Computed values

According to MACE-MPA-0 (machine-learned potential), alpha′-FeCo has a unit cell volume (Z = 1) of 23.32 Å³.